Computed values

| formula | space group | system | method | remark | result |
|---|---|---|---|---|---|
| NaH2SI | Pmma | - | r2SCAN+rVV10 | - | principal EFG component V_zz at the Na site -0.119 ×10²¹ V/m²; asymmetry parameter η of the Na EFG tensor 0.89; absolute value of eQV_zz/h at the sodium nucleus 0.300 MHz; highest zero-field quadrupole resonance frequency of the Na nuclei 0.168 MHz; principal EFG component V_zz at the H site 1.98 ×10²¹ V/m²; asymmetry parameter η of the H EFG tensor 0.15 |
| PbFCl-type BaHBr | - | at 300 K | r2SCAN+rVV10 | - | single-grain lattice thermal conductivity κ_l (a axis, 100 nm grain) 3.1 W/mK; lattice contribution to the thermal conductivity along b within one grain of size 100 nm 3.1 W/mK; lattice contribution to the thermal conductivity along c within one grain of size 100 nm 2.1 W/mK |
| SmHfF7 | P21 | - | hybrid DFT (HSE06) | 4f levels left out | calculated smallest direct gap 9.30 eV |
| NbSeS | P-3m1 | - | r2SCAN+rVV10 | - | modulus of rigidity (G) 28.3 GPa; Young's modulus 71.1 GPa; Poisson's ratio (μ) 0.25; ρ 5.38 g/cm3; bulk modulus −V(∂P/∂V) 36.3 GPa; universal elastic anisotropy (A_U) 4.2 |
| Ag2BiInS4 | Pmn21 | - | r2SCAN+rVV10 | - | average on-site harmonic force constant for silver 43 N/m; average on-site harmonic force constant for bismuth 119 N/m; average on-site harmonic force constant for indium 160 N/m; average on-site harmonic force constant for sulfur 111 N/m |
| monoclinic Ga2O3 | - | p-type transport | HSE06+SOC | - | Seebeck coefficient at 600 K and a carrier concentration of 1e+18 cm⁻³ 813 μV K⁻¹; Seebeck coefficient at 600 K and a carrier concentration of 1e+19 cm⁻³ 615 μV K⁻¹; Seebeck coefficient at 600 K and a carrier concentration of 1e+20 cm⁻³ 416 μV K⁻¹; Seebeck coefficient at 600 K and a carrier concentration of 1e+21 cm⁻³ 219 μV K⁻¹ |
| Ba6InN | C2/m | - | r2SCAN+rVV10 | - | calculated E_gap 0.00 eV |
| NaNbWO6 | P-421m | +1% biaxial strain in the (001) plane | hybrid DFT (HSE06) | - | mean atomic volume 12.6 Å³ per atom |
| NaCuMnSe2 | P3m1 | - | DFT (r2SCAN) | - | valence-band separation E_v1 − E_v2 within the VBM spin channel 0.00 eV |
| La2RhPt3Sn4 | P-4m2 | at 2 GPa | DFT-PBEsol | - | density of states N(E) averaged over approximately E_F ± 0.2 eV 0.639 states/eV per atom |
| μ-W6Fe7 | - | - | DFT (r2SCAN) | - | ρ 14.42 g/cm3; formation energy with respect to competing phases 129 meV per atom; cohesive energy of the solid 6.06 eV/atom; N(E_F) 0.90 per eV per atom |
| FeNi2 | Cmmm | - | DFT (r2SCAN) | - | r²SCAN-calculated μ_0M_s 1.58 T; self-consistent r2SCAN anisotropy field 0.3 T; (BH)max upper limit (r2SCAN, self-consistent) 296 kJ/m³; magnetic hardness parameter κ (self-consistent r2SCAN) 0.30 |
| Sr2Sc2O5 | C2/m | - | an estimate of Ce³⁺'s light (r2SCAN+U ΔSCF and a learned potential's force constants) | - | estimated ΔE_Stokes(Ce³⁺) 0.56 eV; estimated spectral width of each of the two luminescence bands of trivalent cerium at room temperature 298 meV |
| ZrCu | Pm-3m | - | DFT (r2SCAN) | - | interband imaginary permittivity ε″ at 0.5 eV 48; interband imaginary permittivity ε″ at 0.75 eV 53; interband imaginary permittivity ε″ at 1 eV 40; interband imaginary permittivity ε″ at 1.25 eV 24; interband imaginary permittivity ε″ at 1.5 eV 18; interband imaginary permittivity ε″ at 2 eV 13 |
| BaMgAu | P4/nmm | - | DFT (LDA) | doubtful: it includes the strain energy of another functional's geometry | formation energy per atom -0.56 eV/atom |
| Sc3Mg2Cu | P4/mmm | - | DFT (r2SCAN) | - | PDOS(E_F) of scandium 3d orbitals per eV per atom of Sc 0.89; PDOS(E_F) of copper 3d orbitals per eV per atom of Cu 0.15 |
| Cs2TlNpBr6 | Pmmn | - | r2SCAN+U | - | absolute value of the spin moment μ_S at the Np site (SOC included) 3.63 μ_B; total spin moment (SOC included) 3.88 μB per formula unit |
| SrNi2(AsO4)2 | R-3 | (01-12) face, outermost layer O, subsurface Ni | r2SCAN+U | - | γ_surf 0.75 J m⁻² |
| cubic Au (111) grown on cubic La2Hf2O7 (110) | - | - | r2SCAN+rVV10 | - | shortest interfacial contact distance 2.21 angstrom; interfacial dipole energy 1.39 eV |
| Li2NbO2N | C2/c | - | DFT (r2SCAN) | - | electron effective mass at 2° from [101] 0.20 m0; electron effective mass along b 0.65 m0; [10−1]-direction electron mass 2.6 m0 |
| T2-MgAl2C2 | - | V_C defect | DD-RSH-CAM | - | ε(2+/+) − E_v 1.78 eV; E_c − ε(2+/+) 0.86 eV; ε(+/0) − E_v 1.94 eV; donor ionization energy (+/0) 0.69 eV; acceptor ionization energy (0/−) 2.17 eV; E_c − ε(0/−) 0.46 eV |
| ordered Ga0.75Al0.25N | Cm | - | DFT (r2SCAN) | - | n_c 2.239; index of refraction for b-polarized light 2.241; n for E ∥ (θ = 61° from z, φ = 0° from x) 2.274 |
| YCuO3 | Pnma | (100) face, 12.4 Å film | hybrid DFT (HSE06) | - | VBM depth below vacuum 6.78 eV |
| ThAu2 | P6/mmm | (10-10) surface, ending in half a plane of Au over Th and, on the other side, ending in half a plane of Au over Au | DFT (r2SCAN) | - | average surface formation energy 1.48 J m⁻²; mean tensile surface stress averaged over in-plane directions 0.9 N/m |